Calculated properties

## GeMoN$_2$F$_4$ in No. 38
PET-MAD-S 1.6+D3(BJ) (machine-learned potential) results
cell volume: 236.8 Å³
number of formula units Z: 2

## RhMn$_4$Ta$_5$ in No. 123
DFT-r2SCAN results
unit cell volume: 144.7 Å³
number of formula units Z: 1

## elpasolite ScNaRb$_2$F$_6$
DFT-PBE results
unit cell volume: 669.6 Å³
number of atoms in the cell: 40
volume per atom: 16.74 Å³

## chalcopyrite CuAlSe2 in I-42d
MACE-MPA-0 (machine-learned potential) results
conventional cell volume (16 atoms): 356.5 Å³